Computed values

- IrPdGe2 (#26): DFT (r2SCAN) cell volume 127.0 Å³, number of atoms in the cell 8
- Fr4RbBr5 (#71): DFT (r2SCAN) cell volume V 1000 Å³, number of atoms in the cell 20
- InGaS2Se (Cm): DFT (r2SCAN) unit cell volume (Z = 2) 252.3 Å³, volume per atom 25.23 Å³
- Mg3In3N2 (#164): DFT (r2SCAN) unit cell volume 141.7 Å³, number of atoms in the cell 8, volume per atom 17.71 Å³
- Pb2SeSO6 (#6): SCAN unit cell volume (10 atoms) 149.2 Å³
- Mg3Sc3Tl2 (#38): MACE-MPA-0 (machine-learned potential) unit cell volume 372.9 Å³, number of formula units Z 2
- Ba3InRu2O9 (#194): DFT (r2SCAN) unit cell volume (Z = 2) 423.3 Å³
- Mg2HfNb3N6 (C2/m): DFT (r2SCAN) unit cell volume (24 atoms) 255.4 Å³
- In2HfN3 (#164): hybrid DFT (HSE06) unit cell volume 74.38 Å³, number of formula units Z 1, volume per atom 12.40 Å³
- Ca15Rh(O2)16 (#5): DFT (r2SCAN) cell volume V 1191 Å³, number of atoms in the cell 96
- NbNi4 (#87): r2SCAN-L volume of the conventional unit cell (Z = 2) 119.5 Å³, volume per atom 11.95 Å³
- Rb7Mn2I11 (#7): r2SCAN+U+rVV10 unit-cell volume 3698 Å³, number of formula units Z 4